Computed values

With DD-RSH-CAM+SOC, we obtain for C8H6Br4 [P-1] (at 4 GPa) a theoretical lowest direct bandgap of 5.202 eV.
Calculations on AgBC4N4 [P-43m] (-1.6% biaxial strain in the (001) plane) with PBEsol yield a theoretical lowest direct bandgap of 4.209 eV.
Calculations on Cs2SeO3 [P321] with HSE06 yield a theoretical lowest direct bandgap of 5.607 eV.
With HSE06+D3(BJ), we obtain for PtSeSO8 [Cm] (+1.6% biaxial strain in the (010) plane) a theoretical lowest direct bandgap of 3.659 eV.
With AM05, we obtain for MgSc2O4 [Cmce] a theoretical lowest direct bandgap of 3.458 eV.
Calculations on CdSnZn2Te4 [I-4] (+1.5% uniaxial strain along [001]) with PBEsol yield a theoretical lowest direct bandgap of 1.237 eV.
With rVV10, we obtain for Na2LaBiTeS3 [Pm] a theoretical lowest direct bandgap of 1.953 eV.
Calculations on Al4SeS3 [Cm] with PBEsol+D3(BJ) yield a theoretical lowest direct bandgap of 0.942 eV.